Calculated properties

[derived from a search for surface states (r²SCAN)] MgSiP2 [Pna21] (remark: may differ on a face or cut of like energy): surface-to-bulk band gap ratio (semilocal DFT) = 85 %